| Formula | Symmetry | System | Theory | Result |
|---|---|---|---|---|
| RbPtO6Cl | P312 | under uniaxial strain of +0.5% in the [0001] direction | optB88-vdW | volume 15.1 Å³ per atom |
| intermetallic NbNi | P4/mmm | - | DFT-PBEsol | lowest optical phonon at the zone centre (negative if imaginary) 186.6 cm⁻¹ |
| Cr3SeI4Cl3 | P3m1 | - | DFT-HSE06 | sizes of the largest moments within atomic spheres (Cr) 2.96 μB; sizes of the largest moments within atomic spheres (Se) 0.24 μB |
| cerium iridium palladium silicide (Ce2Ir3PdSi4) | P-4m2 | - | DFT-PBEsol | density of states within about 0.2 eV of the Fermi level 1.048 states/eV per atom; spin polarisation near the Fermi level 11.70 %; shear modulus (Hill average) 58.48 GPa; Young's modulus (Hill average) 158.0 GPa; elastic constant C11 245.5 GPa; elastic constant C12 117.5 GPa |